Simulation summary

| Formula | Symmetry | Theory | Result |
|---|---|---|---|
| tetragonal CsAuBr2F | I4/mmm | r2SCAN+rVV10 | energy above the hull (EAH) 61 meV atom⁻¹; E_coh 2.97 eV/atom; calculated density 5.85 g/cm3; spin-orbit-corrected formation energy per atom -1.282 eV/atom |
| Rb3NaS2 | Ibam | r2SCAN+rVV10 | energy above the hull (EAH) 41 meV atom⁻¹; E_coh 2.85 eV/atom; calculated density 2.96 g/cm3 |
| Ba2Ag2CuZnF14 | C2/c | DFT-r2SCAN | energy above the hull (EAH) 57 meV atom⁻¹; E_coh 3.78 eV/atom; calculated density 5.41 g/cm3 |
| Na3Rh2PuS6 | C2/m | DFT-r2SCAN | energy above the hull (EAH) 43 meV atom⁻¹; E_coh 4.15 eV/atom; calculated density 5.13 g/cm3; spin-orbit-corrected formation energy per atom -1.225 eV/atom |
| cubic rubidium calcium mercury fluoride (Rb2CaHgF6) | Fm-3m | DFT-r2SCAN | energy above the hull (EAH) 8 meV atom⁻¹; E_coh 3.87 eV/atom; calculated density 4.81 g/cm3; spin-orbit-corrected formation energy per atom -2.933 eV/atom |
| trigonal potassium silver iron bromide (KAgFe2Br8) | P-3 | r2SCAN+U+rVV10 | energy above the hull (EAH) 21 meV atom⁻¹; calculated density 4.06 g/cm3 |
| monoclinic barium indium uranium bromide (BaIn2UBr8) | P2/m | r2SCAN+U | energy above the hull (EAH) 93 meV atom⁻¹; calculated density 4.20 g/cm3 |
| trigonal thallium magnesium cobalt fluoride (Tl3Mg2CoF9) | P-3m1 | r2SCAN+U | energy above the hull (EAH) 1 meV atom⁻¹; calculated density 7.17 g/cm3; spin-orbit-corrected formation energy per atom -2.751 eV/atom |